Bi substituting for Pb in Mg2PbMnO6 in R3 (1 in 4) was studied in HSE06, where its theoretical max. energy gap near EF equals 0.898 eV, its theoretical gap between the highest occupied and lowest unoccupied levels equals 0.683 eV, its net spin magnetisation per cell equals 11 Bohr magnetons and its maximum local spin moment equals 2.799 Bohr magnetons.
Within HSE06, O on the S site (OS) in pyrite-type CoPS (1 in 8) is found to have a theoretical max. energy gap near EF of 1.907 eV and a theoretical gap between the highest occupied and lowest unoccupied levels of 1.907 eV. When undoped CoPS (pyrite-type derivative, tetragonal) is measured, the band gap is 0.4 eV (298 K).
Within r²SCAN, Br on the P site (BrP) in cubic AlP (12.5% Br) is found to have a theoretical max. energy gap near EF of 0.982 eV and a theoretical gap between the highest occupied and lowest unoccupied levels of 0.982 eV. As measured, undoped AlP (F-43m) has a band gap of 2.45 eV (300 K, indirect).
Within HSE06, neutral interstitial Rb (Rbᵢ) in AuC₂Rb in P4/mmm, tetragonal (32-atom cell) is found to have a theoretical max. energy gap near EF of 2.842 eV and a theoretical gap between the highest occupied and lowest unoccupied levels of 0.000 eV.